Task: estimate the HSE06 with spin–orbit coupling result for holes in rhombohedral lanthanum gallium oxide [R-3c].
Answer: thermopower S with 1e+18 carriers/cm³ at 900 K 874 μV/K, thermopower S with 1e+19 carriers/cm³ at 900 K 676 μV/K, thermopower S with 1e+20 carriers/cm³ at 900 K 477 μV/K and thermopower S with 1e+21 carriers/cm³ at 900 K 281 μV/K

Q: What does HSE06 with spin–orbit coupling give for electrons in Sb4Se3S3 [Pmc2_1]?
A: The thermopower S with 1e+18 carriers/cm³ at 900 K is -617 μV/K, the thermopower S with 1e+19 carriers/cm³ at 900 K is -419 μV/K, the thermopower S with 1e+20 carriers/cm³ at 900 K is -223 μV/K and the thermopower S with 1e+21 carriers/cm³ at 900 K is -53 μV/K.

Task: estimate the HSE06 with spin–orbit coupling result for electrons in Ca2Al(SO4)2ClF2·4H2O [I4/m].
Answer: thermopower S with 1e+18 carriers/cm³ at 900 K -549 μV/K, thermopower S with 1e+19 carriers/cm³ at 900 K -352 μV/K and thermopower S with 1e+20 carriers/cm³ at 900 K -168 μV/K

Q: What does r2SCAN with spin–orbit coupling give for electrons in PdSnSe3 [C2/m] (remark: The undoped crystal's own electrons and holes change the coefficient by 10 μV/K or more up to 10¹⁸ per cm³ at 900 K, and the second set's often at heavier doping and lower temperature too. Those values hang on the gap, and on giving electrons and holes the same relaxation time. r2SCAN usually makes a gap too narrow)?
A: The thermopower S with 1e+18 carriers/cm³ at 900 K is -471 μV/K, the thermopower S with 1e+19 carriers/cm³ at 900 K is -413 μV/K, the thermopower S with 1e+20 carriers/cm³ at 900 K is -231 μV/K and the thermopower S with 1e+21 carriers/cm³ at 900 K is -108 μV/K.

Q: What does r2SCAN with spin–orbit coupling give for holes in Cu3TaSe2S2 [Cmm2]?
A: The thermopower S with 1e+18 carriers/cm³ at 900 K is 747 μV/K, the thermopower S with 1e+19 carriers/cm³ at 900 K is 549 μV/K, the thermopower S with 1e+20 carriers/cm³ at 900 K is 354 μV/K and the thermopower S with 1e+21 carriers/cm³ at 900 K is 174 μV/K.

Task: estimate the HSE06 with spin–orbit coupling result for electrons in MgCd7Te8 [F-43m].
Answer: thermopower S with 1e+18 carriers/cm³ at 900 K -363 μV/K, thermopower S with 1e+19 carriers/cm³ at 900 K -180 μV/K and thermopower S with 1e+20 carriers/cm³ at 900 K -63 μV/K

Q: What does HSE06 with spin–orbit coupling give for holes in Bi2TeSe2 [R3m]?
A: The thermopower S with 1e+20 carriers/cm³ at 900 K is 226 μV/K and the thermopower S with 1e+21 carriers/cm³ at 900 K is 120 μV/K.

Task: estimate the r2SCAN with spin–orbit coupling result for electrons in Li2O2 (dilithium peroxide) [Immm].
Answer: thermopower S with 1e+18 carriers/cm³ at 900 K -755 μV/K, thermopower S with 1e+19 carriers/cm³ at 900 K -557 μV/K, thermopower S with 1e+20 carriers/cm³ at 900 K -360 μV/K and thermopower S with 1e+21 carriers/cm³ at 900 K -172 μV/K

Task: estimate the HSE06 with spin–orbit coupling result for electrons in La2Be2O5 (BEL) [C2/c].
Answer: thermopower S with 1e+18 carriers/cm³ at 900 K -762 μV/K, thermopower S with 1e+19 carriers/cm³ at 900 K -563 μV/K, thermopower S with 1e+20 carriers/cm³ at 900 K -365 μV/K and thermopower S with 1e+21 carriers/cm³ at 900 K -167 μV/K

Q: What does HSE06 with spin–orbit coupling give for electrons in laurionite-type strontium hydroxide iodide?
A: The thermopower S with 1e+18 carriers/cm³ at 900 K is -490 μV/K, the thermopower S with 1e+19 carriers/cm³ at 900 K is -295 μV/K and the thermopower S with 1e+20 carriers/cm³ at 900 K is -128 μV/K.

Q: What does r2SCAN with spin–orbit coupling give for holes in AuSbO3 [C2/m] (remark: The undoped crystal's own electrons and holes change the coefficient by 10 μV/K or more up to 10²⁰ per cm³ at 300 K, up to 10²⁰ at 600 K and up to 10²¹ at 900 K, and the second set's often at heavier doping and lower temperature too. Those values, of which some even have their sign reversed, hang on the overlap, and on giving electrons and holes the same relaxation time. r2SCAN can close a real gap. HSE06 gives these bands a gap of 0.44 eV)?
A: The thermopower S with 1e+18 carriers/cm³ at 900 K is -33 μV/K, the thermopower S with 1e+19 carriers/cm³ at 900 K is -29 μV/K, the thermopower S with 1e+20 carriers/cm³ at 900 K is 2 μV/K and the thermopower S with 1e+21 carriers/cm³ at 900 K is 88 μV/K.

Task: estimate the r2SCAN with spin–orbit coupling result for electrons in wolframite-type indium orthovanadate.
Answer: thermopower S with 1e+18 carriers/cm³ at 900 K -788 μV/K, thermopower S with 1e+19 carriers/cm³ at 900 K -590 μV/K, thermopower S with 1e+20 carriers/cm³ at 900 K -392 μV/K and thermopower S with 1e+21 carriers/cm³ at 900 K -199 μV/K